First-principles data

Cs2CaBr4 in P4/mmm was studied in r2SCAN+rVV10, where its net magnetic moment equals 0.00 μB/formula unit.